- MoO3-II (P21/m), interstitial H, in equilibrium with the phases into which the crystal would decompose: r2SCAN+rVV10 with HSE06 band edges (remark: further charges may be stable) defect formation energy at mid-gap 0.00 eV
- AuCo2Hf (P4/mmm): r²SCAN ħω_p 2.97 eV, rms electron group velocity at EF 4.15 ×10⁵ m/s, resistivity–mean free path product (ρλ) 26.4 ×10⁻¹⁶ Ω m², minimum unscreened plasma frequency 2.71 eV, ħω_p (max) 3.09 eV, resistivity–mean free path product along the best axis 24.4 ×10⁻¹⁶ Ω m²
- Sc3YO6 (Ia-3), V_Y center: r2SCAN with HSE06 band edges 300 K emission peak width (FWHM) for capture of a CBM electron by the -2 charge state 0.69 eV
- Cu3Ag2Zn4 (C2/m): r²SCAN n(Cu 3d) per atom summed over filled states 9.8, DOS-weighted average of E − EF over occupied Cu 3d states -3.13 eV, n(Ag 4d) per atom summed over filled states 9.8, DOS-weighted average of E − EF over occupied Ag 4d states -5.64 eV, n(Zn 3d) per atom summed over filled states 10, DOS-weighted average of E − EF over occupied Zn 3d states -7.82 eV
- Na3RuCl7 (Cm): r2SCAN+rVV10 shifted to the HSE06 gap theoretical optical absorption onset relative to Eg 0.14 eV, direct absorption onset at α = 10 μm⁻¹ 1.94 eV, absorption coefficient at 589 nm from direct transitions 0.13 per μm, limiting efficiency of a 0.5-micrometre-thick solar cell based on the direct absorption spectrum 12.2 %
- ordered Mg0.25Hg0.25Zn0.5Te (I-4), light: sun, lifetime: 1, gap: HSE06, bands: semilocal: a photovoltaic cell's simulation (drift-diffusion, with HSE06's gap and AMSET on r2SCAN's bands) PCE under solar illumination 18.9 %, open-circuit voltage (VOC) in sunlight 0.88 V, short-circuit current density Jsc normalized to solar irradiance 270 mA/W, fill factor (FF) under sunlight 79 %
- PbCd4S3Te2 (R3m): LDA average volume per atom 29.6 Å3/atom
- Be2SrN2 (I4/mcm), Ga_Be center, growth conditions giving the lowest defect formation energy: r2SCAN with HSE06 band edges defect formation energy of the +1 charge state for EF at the valence band edge -0.29 eV, defect formation energy of the -1 charge state for EF at the valence band edge 4.94 eV
- Ag2MgSnS4 (I-4), Sn on Mg's site: r2SCAN with HSE06 band edges (remark: further charges may be stable) zero-phonon line for electron capture in charge state +2 1.00 eV, E_rel (e⁻ capture at q = +2) 0.40 eV, mean energy of the phonons coupled to electron capture by a center of charge +2 26 meV, lower bound to the Huang-Rhys S factor for electron capture at a centre in charge state +2 15.1, classical energy barrier to non-radiative electron capture by the defect in charge state +2 0.23 eV, PL peak position for radiative electron capture by the +2 charge state 0.60 eV
- TiCu3La6Sr2O16 (Cmmm): r2SCAN+U average Bader charge of Sr 1.60 e, average Bader charge of La 2.11 e, average Bader charge of Cu 1.17 e, average Bader charge of Ti 2.33 e, average Bader charge of O -1.36 e
- low quartz (silicon(IV) oxide): the RPA on formation and cohesion (on r2SCAN's orbitals) compound formation energy from RPA total energies -3.06 eV per atom, cohesive energy in the random-phase approximation 6.18 eV per atom [experiment: formation enthalpy -910.94 kJ/mol (alpha quartz), cohesive energy 446 kcal/mol, or 6.45 eV per atom (quartz, 298 K)]
- Ga2Mo (P6222), (0001) in-plane biaxial strain of +1.5%: r²SCAN (0001) out-of-plane strain -0.588 %
- pseudowollastonite-type barium metagermanate (C2/c), N_O center, 8f (0.11, 0.31, 0.75), growth conditions giving the lowest defect formation energy: r2SCAN with HSE06 band edges (remark: further charges may be stable) defect formation energy at mid-gap 2.53 eV
- Ru2Lu5O12 (C2/m): r²SCAN nearest-neighbour bond length d(Ru–O) 1.94 Å, nearest-neighbour bond length d(Lu–O) 2.14 Å
- InTlCs2Br4 (P2/m): evGW@r2SCAN theoretical Eg 4.89 eV
- Pd3AgTe6 (R3): r2SCAN+rVV10 ħω_p 3.04 eV, rms electron group velocity at EF 4.38 ×10⁵ m/s, resistivity–mean free path product (ρλ) 24.6 ×10⁻¹⁶ Ω m², minimum unscreened plasma frequency 2.88 eV, ħω_p (max) 3.34 eV, resistivity–mean free path product along the best axis 21.7 ×10⁻¹⁶ Ω m²
- V2InO6 (C2), (010) surface, terminated by V over 2 O, from the bulk band edges: HSE06 valence band maximum below the vacuum level 8.68 eV
- Al2GaLa (Ama2): r²SCAN resistivity × MFP, worst axis 38.1 ×10⁻¹⁶ Ω m²
- BiIn4 (P-3m1): rSCAN (remark: doubtful: it includes the strain energy of another functional's geometry) formation energy 0.05 eV per atom
- Al5CoNb (P4/mmm): BEEF-vdW formation energy -0.36 eV per atom
- ordered MgTe0.5Se0.5 (R3m), temp. 300 K: r2SCAN+rVV10 median mean free path (MFP) of heat-conducting phonons 84 nm, median phonon group velocity (heat-carrying modes) 2.1 km/s, median τ of heat-carrying phonons 42 ps
- Cs4CNBr3 (R3m): r²SCAN density 3.41 g/cm3, decomposition energy ΔEd (compound minus competing phases) 40 meV/atom, cohesive energy (E_coh) 3.59 eV per atom
- Al2CaGe2O8 (P-3), (10-11) surface, terminated by O over Al, from the bulk band edges: HSE06 valence band maximum below the vacuum level 8.96 eV
- Al7Co5 (Amm2), shear strain of +3% between the [100] and [010] directions: r²SCAN magnetic moment 0.25 Bohr magnetons per atom
- Zr2CN (R-3m): r²SCAN imaginary dielectric function ε2 (interband only) at 0.5 eV 2.4, imaginary dielectric function ε2 (interband only) at 0.75 eV 2.5, imaginary dielectric function ε2 (interband only) at 1 eV 2.8, imaginary dielectric function ε2 (interband only) at 1.25 eV 1.7, imaginary dielectric function ε2 (interband only) at 1.5 eV 2.8, imaginary dielectric function ε2 (interband only) at 2 eV 2.8
- MgCaK2F6 (Fm-3m), cell parameters taken from Rb2CaMgF6: r²SCAN avg. NN distance rNN 2.226 Å, average of the 12 shortest interatomic distances from the K site 3.001 Å
- In2BiTeO8 (Cmmm): r²SCAN average Bader charge of Bi 2.26 e, average Bader charge of In 2.04 e, average Bader charge of Te 3.43 e, average Bader charge of O -1.22 e
- GdC2 (gadolinium dicarbide) (C2/c): PET-OMat-S (machine-learned potential) lowest ω_opt(Γ) (< 0 if imaginary) 89.52 1/cm
- NiLaO6Br (P312), cell parameters taken from LaNiO6I: HSE06 magnetic moment 0.22 Bohr magnetons per atom
- YLaO2F2 (R3m): an estimate of Ce³⁺'s light (r2SCAN+U ΔSCF and a learned potential's force constants) estimated ΔE_Stokes(Ce³⁺) 0.28 eV, estimated FWHM of each of the two Ce³⁺ emission bands at 300 K 225 meV
- ZrMgSc (P4/nmm): r²SCAN principal component of the electric field gradient at the scandium site 0.03 ×10²¹ V/m², principal component of the electric field gradient at the magnesium site -0.08 ×10²¹ V/m², magnesium electric field gradient (EFG) asymmetry parameter 0.00, modulus of the magnesium nuclear quadrupole coupling e²Qq/h 0.390 MHz, highest Mg NQR frequency 0.117 MHz, principal component of the electric field gradient at the zirconium site 3.43 ×10²¹ V/m²
- SnHg2Cs2I4 (I4/mmm): r2SCAN+rVV10 density of states at the Fermi level with spin-orbit coupling 0.03 per eV per atom